## rhombohedral BiSc(BO₃)₂ (#148)
r²SCAN shifted to the HSE06 gap + SOC results
refractive index n (λ → ∞): 2.02
ion-clamped dielectric constant: 4.08
n(589 nm): 2.08
long-wavelength Δn: 0.074
Δn at 589 nm: 0.080
Abbe number (ν_d): 25

## trigonal CsSb(PO₄)₂ (#147)
HSE results
calculated minimum direct band gap: 5.37 eV
calculated SOC-corrected band gap: 5.22 eV
calculated lowest direct bandgap including spin-orbit interaction: 5.36 eV

## rhombohedral BiFeF₆ (#148)
r²SCAN+U results
electron density-of-states effective mass: 30 m_0
effective density of states in the conduction band at 300 K: 4.2e+21 cm⁻³
ΔE to next CB (same spin): 0.00 eV
hole effective mass: 1.4 m_0
hole density-of-states effective mass: 1.5 m_0
effective density of states for holes at T = 300 K: 4.6e+19 cm⁻³

## orthorhombic HgCd₃Se₄ (#31), selenium vacancy, Wyckoff site 2a, x = 0, y = 0.83, z = 0.13
DD-RSH-CAM results
remark: further charges may be stable
trap level E_t − E_v (+2/0): 1.11 eV
trap depth E_c − E_t (+2/0): 0.45 eV

## cubic Rb₂NbCl₆ (#225), sulfur substitutional on chlorine, 1 in every 24 substituted
r²SCAN results
a-axis length: 10.09 Å
mean dopant–nearest-neighbour distance: 2.191 Å
change in average atomic volume: 0.410 %

## triclinic V₂O₃F₃ (#1)
r²SCAN+U results
maximum spin moment within an atomic sphere: 0.79 Bohr magnetons

## orthorhombic Sn₂Se₂S (#71)
r²SCAN+rVV10 results
ε_2^inter(0.5 eV): 14
ε_2^inter(0.75 eV): 12
ε_2^inter(1 eV): 8.6
ε_2^inter(1.25 eV): 6.1
ε_2^inter(1.5 eV): 7.0
ε_2^inter(2 eV): 13

## orthorhombic carbon disulphide (CS₂) (#60), at p = 2 GPa
HSE06+D3 results
atomic volume: 23.2 Å³ per atom

## rhombohedral CdZn₄S₃Te₂ (#160)
HSE results
calculated minimum direct energy gap: 1.285 eV

## tetragonal Ti₂Co₂Ag (#127)
r²SCAN+rVV10 results
D(E) averaged from about 0.2 eV below to about 0.2 eV above E_F: 0.599 states/eV per atom

## trigonal ZnGeSe₂ (#156)
r²SCAN+rVV10 shifted to the HSE06 gap results
calculated offset of the absorption onset above the band gap: 0.25 eV
energy at which direct absorption first reaches 10 per micrometre: 2.13 eV
direct absorption coefficient at 589 nm: 7.2 per μm
ideal solar cell efficiency for a 0.5 μm thick absorber with direct absorption only: 20.8 %

## Be (0001) deposited on TiSi₂ (111) (C54 structure)
r²SCAN+rVV10 results
equilibrium interfacial distance d_0: 1.53 Å

## orthorhombic Sr₄SeSTe₂ (#25)
GGA-PBEsol results
ΔE_f: -1.91 eV per atom

## tetragonal MgNi₂IrB (#123)
r²SCAN results
ε_2^inter(3 eV): 9.4
ε_2^inter(5 eV): 6.1

## monoclinic Li₂InMnSe₄ (#10)
GGA-PBEsol results
atomic volume: 19.7 Å³ per atom

## tetragonal zirconium germanate (ZrGeO₄) (#88), +1.5% isotropic strain within the (001) plane
GGA-PBEsol results
frequency of the lowest Γ-point optical mode (negative values denote imaginary frequencies): 160.3 cm-1
orientationally averaged electronic relative permittivity ε_r,∞: 5.032
directionally averaged long-wavelength refractive index: 2.243
extraordinary minus ordinary refractive index: -0.073

## tetragonal Pd₅GaSb (#123)
r²SCAN results
magnitude of C_Q(Sb): 98.0 MHz
highest-frequency Sb NQR line: 29.4 MHz

## rhombohedral Ca₂RhCu₃ (#166)
r²SCAN results
V_zz at the Cu nucleus: -6.32 ×10²¹ V/m²
copper electric field gradient (EFG) asymmetry parameter: 0.32
magnitude of C_Q(Cu): 33.6 MHz
highest-frequency Cu NQR line: 17.1 MHz

## tetragonal LaFe₂Si₂ (#139), (101) slab, outermost layer Si, subsurface Fe
r²SCAN results
E_vac − E_F: 4.64 eV

## rhombohedral Mn₃CrO₆ (#148)
r²SCAN+U results
net magnetization: 1.50 μB per atom

## L12 Pt3Ag (Pm-3m)
r²SCAN results
ε_2^inter(3 eV): 9.5
ε_2^inter(5 eV): 4.1

## trigonal RbAgThCl₆ (#163)
r²SCAN+rVV10 results
electron density-of-states effective mass: 37 m_0
effective density of states in the conduction band at 300 K: 5.7e+21 cm⁻³
energy separation to the next conduction band: 0.00 eV
hole effective mass: 41 m_0
hole density-of-states effective mass: 22 m_0
effective density of states for holes at T = 300 K: 2.7e+21 cm⁻³

## monoclinic Au(O₂)Cl (#15)
r²SCAN+rVV10 results
energy above the convex hull: 186 meV per atom
cohesion energy: 2.78 eV per atom
theoretical density: 5.92 g/cc
DFT+SOC formation energy: -0.060 eV per atom

## Ag2InGaTe4 (I-4)
Boltzmann equation in r²SCAN results
ratio of coherence conductivity κ_c to total lattice thermal conductivity κ_L at 300 K (BTE with the r2SCAN functional): 4.51 %
κ_ph anisotropy ratio (max/min, 300 K, r2SCAN-BTE): 1.05
r2SCAN BTE phonon thermal conductivity κ_ph in the direction of poorest heat conduction at 300 K: 1.64 W/mK
mean ratio of phonon line width to phonon frequency at 300 K (DFT-BTE, r2SCAN): 3.99 %
direction-averaged lattice contribution to the thermal conductivity at 300 K from Boltzmann transport theory at the r2SCAN level: 1.70 W/mK

## hexagonal V₆Mo₃C₈ (#193)
r²SCAN results
net magnetization: 0.00 μB per atom

## rhombohedral SrNiSi₂ (#166)
GGA-PBEsol results
Debye temperature Θ_D from the average sound velocity: 422.5 K

## monoclinic AgInGe₂O₆ (#15)
r²SCAN shifted to the HSE06 gap results
calculated offset of the absorption onset above the band gap: 0.90 eV
energy at which direct absorption first reaches 10 per micrometre: 4.57 eV
direct absorption coefficient at 589 nm: 0.19 per μm
ideal solar cell efficiency for a 0.5 μm thick absorber with direct absorption only: 9.5 %

## triclinic Sr₄Hf₃SnO₁₂ (#2), antimony substitutional on tin
HSE results
trap level E_t − E_v (+1/-1): 4.31 eV
trap depth E_c − E_t (+1/-1): 1.62 eV

## zircon-type lanthanum vanadate, nitrogen substitutional on oxygen, in the growth regime where the defect forms most readily
r²SCAN with HSE06 band edges results
formation energy in the +1 charge state with the Fermi level at the valence band maximum: 1.54 eV
formation energy in the 0 charge state with the Fermi level at the valence band maximum: 2.87 eV
formation energy in the -1 charge state with the Fermi level at the valence band maximum: 5.17 eV

## β-Bi₂Mo₂O₉
revPBE results
remark: the highest of several in any direction
Γ-point LO phonon wavenumber: 916 cm-1

## tetragonal AgMg₂InS₄ (#121)
r²SCAN results
average phonon frequency of the Ag atoms: 68 cm-1
average phonon frequency of the Mg atoms: 255 cm-1
average phonon frequency of the In atoms: 126 cm-1
average phonon frequency of the S atoms: 245 cm-1

## hexagonal LaRhSn (#189)
r²SCAN results
V_zz at the La nucleus: 9.26 ×10²¹ V/m²
lanthanum electric field gradient (EFG) asymmetry parameter: 0.76
magnitude of C_Q(La): 46.1 MHz
highest-frequency La NQR line: 9.27 MHz
V_zz at the Sn nucleus: -8.88 ×10²¹ V/m²
tin electric field gradient (EFG) asymmetry parameter: 0.80